First-principles data

Tl2Cu2ZrS4 in C2/m
functional: HSE06
theoretical smallest valence-to-conduction band separation at the same k-point: 1.06 eV
theoretical energy gap including spin-orbit interaction: 1.05 eV
theoretical SOC-corrected minimum direct gap: 1.05 eV

GeBi₂Po₄ in R3̄m, no. 166
functional: HSE06
theoretical smallest valence-to-conduction band separation at the same k-point: 0.28 eV
theoretical energy gap including spin-orbit interaction: 0.00 eV

NdSBr in P2₁/c, no. 14
functional: HSE06
remark: 4f levels left out
theoretical smallest valence-to-conduction band separation at the same k-point: 3.56 eV

Na₄OsH₆ in R3̄c, no. 167
functional: HSE06
theoretical smallest valence-to-conduction band separation at the same k-point: 3.36 eV
theoretical energy gap including spin-orbit interaction: 2.99 eV
theoretical SOC-corrected minimum direct gap: 2.99 eV

Cs₂BO₂(OH) in Pnma, no. 62
functional: r²SCAN
theoretical smallest valence-to-conduction band separation at the same k-point: 3.74 eV

Y₄AlSbS₉ in Aea2, no. 41
functional: r²SCAN
theoretical smallest valence-to-conduction band separation at the same k-point: 2.71 eV
theoretical energy gap including spin-orbit interaction: 2.61 eV

CaWBO₅ in C2/c, no. 15
functional: HSE06
theoretical smallest valence-to-conduction band separation at the same k-point: 1.49 eV

K₅HBr₄ in I4/mmm, no. 139
functional: HSE06
theoretical smallest valence-to-conduction band separation at the same k-point: 4.73 eV
theoretical energy gap including spin-orbit interaction: 4.29 eV

CaLaGa₃OS₆ in Cmm2, no. 35
functional: HSE06
theoretical smallest valence-to-conduction band separation at the same k-point: 3.73 eV
theoretical energy gap including spin-orbit interaction: 3.63 eV

CaSnSe₃ in R3̄, no. 148
functional: HSE06
theoretical smallest valence-to-conduction band separation at the same k-point: 1.83 eV
theoretical energy gap including spin-orbit interaction: 1.55 eV
theoretical SOC-corrected minimum direct gap: 1.70 eV

BiAlGeO₅ in C2/c, no. 15
functional: r²SCAN
theoretical smallest valence-to-conduction band separation at the same k-point: 3.00 eV
theoretical energy gap including spin-orbit interaction: 2.58 eV

AlBN₂ in I4̄2d, no. 122
functional: HSE06
theoretical smallest valence-to-conduction band separation at the same k-point: 4.17 eV